With DFT-PBEsol, we obtain for a (110) slab of Fr5Br2I3 (#12) (20.3 Å film) an E_vac − E_CBM of 1.88 eV. With DFT-r2SCAN, we obtain for Mn3Ni4Ge4 (#71) a V_zz at the Ni nucleus of 0.94 ×10²¹ V/m², a η of the EFG at Ni of 0.95, a magnitude of C_Q(Ni) of 3.70 MHz and a frequency of the uppermost Ni NQR line of 2.11 MHz. With HISS, we obtain for a (100) slab of BaAu4As2 (#12) (4.0 Å film) a calculated bandgap of 0.00 eV. With DFT-r2SCAN, we obtain for Ta4RuC2 (#63) a N(E_F) of 0.44 per eV per atom.